{"formula": "double perovskite Ca2MgTeO6", "xc": "HSE06", "volume of the unit cell (20 atoms) [Å³]": 233.2}
{"formula": "Si4GeSn3", "sg": "P2", "xc": "PET-OMat-S (machine-learned potential)", "volume of the unit cell [Å³]": 209.5, "number of atoms in the cell": 8}
{"formula": "Cu2Al3", "sg": "C2/m", "xc": "EAM (force field)", "remark": "doubtful: it relaxed to a cell whose proportions differ from the given one's by over 8%", "volume of the unit cell [Å³]": 149.3, "number of atoms in the cell": 10}
{"formula": "SrMg3Ge8O20", "sg": "Pm", "xc": "PBEsol", "volume of the unit cell (Z = 1) [Å³]": 336.0}
{"formula": "K3Ce2EuO6", "sg": "C2/m", "xc": "r²SCAN+U", "volume of the unit cell [Å³]": 422.4, "number of atoms in the cell": 24}
{"formula": "Zr3TiGe5", "sg": "P6_3/mcm", "xc": "r2SCAN", "volume of the unit cell [Å³]": 325.4, "number of atoms in the cell": 18, "volume per atom [Å³]": 18.08}
{"formula": "Sn2Pt2S7Se", "sg": "Cm", "xc": "PBE", "volume of the unit cell [Å³]": 560.8, "number of formula units Z": 2}
{"formula": "Al5As3Sb2", "sg": "Cm", "xc": "PBEsol", "volume of the unit cell [Å³]": 504.6, "number of atoms in the cell": 20}
{"formula": "Ta2NSe2", "sg": "P-3m1", "xc": "optB86b-vdW", "volume of the unit cell [Å³]": 86.25, "number of formula units Z": 1}
{"formula": "Ag2Al2Se2TeS", "sg": "P1", "xc": "LAK", "volume of the unit cell [Å³]": 211.2, "number of formula units Z": 1, "volume per atom [Å³]": 26.40}
{"formula": "TaWSe4", "sg": "P-6m2", "xc": "rev-vdW-DF2", "volume of the unit cell [Å³]": 128.0, "number of atoms in the cell": 6}
{"formula": "SiSn", "sg": "P63mc", "xc": "revTPSS", "volume of the unit cell [Å³]": 108.3, "number of atoms in the cell": 4, "volume per atom [Å³]": 27.08}
{"formula": "VNi2PdPt", "sg": "P2_1/m", "xc": "r2SCAN", "volume of the unit cell (Z = 2) [Å³]": 128.4}
{"formula": "zinc oxide (ZnO)", "sg": "F-43m", "xc": "r2SCAN", "volume of the unit cell [Å³]": 94.99, "number of formula units Z": 4}
{"formula": "KFe2S3", "sg": "Cmcm", "xc": "r²SCAN+rVV10", "volume of the unit cell (24 atoms) [Å³]": 529.2}
{"formula": "EuFeCoP2", "sg": "I-4m2", "xc": "PBEsol", "volume of the unit cell (Z = 2) [Å³]": 145.8}
{"formula": "ordered Ge0.5Si0.5", "sg": "P3_112", "xc": "r²SCAN+rVV10", "volume of the unit cell [Å³]": 137.6, "number of atoms in the cell": 6}
{"formula": "Ni5SnAs2", "sg": "Immm", "xc": "HSE12s", "volume of the unit cell [Å³]": 212.2, "number of formula units Z": 2}
{"formula": "tungsten mononitride (WN)", "sg": "P6_3/mmc", "xc": "PBEsol", "volume of the unit cell [Å³]": 39.87, "number of formula units Z": 2, "volume per atom [Å³]": 9.969}
{"formula": "Ba2NiVS6", "sg": "P-3m1", "xc": "PBEsol", "volume of the unit cell [Å³]": 204.6, "number of atoms in the cell": 10}
{"formula": "orthorhombic LaScO3", "sg": "Pnma", "xc": "MACE-MPA-0+D3(BJ) (machine-learned potential)", "volume of the unit cell [Å³]": 265.2, "number of atoms in the cell": 20}
{"formula": "NbVPt14", "sg": "P-1", "xc": "HSE06", "volume of the unit cell (Z = 1) [Å³]": 240.8, "volume per atom [Å³]": 15.05}
{"formula": "ordered Si0.5Ge0.5O2", "sg": "P2_1", "xc": "SevenNet-0 (machine-learned potential)", "volume of the unit cell (12 atoms) [Å³]": 194.4}
{"formula": "Mn2SnS4", "sg": "Cmmm", "xc": "r2SCAN", "volume of the unit cell (Z = 2) [Å³]": 281.5, "volume per atom [Å³]": 20.11}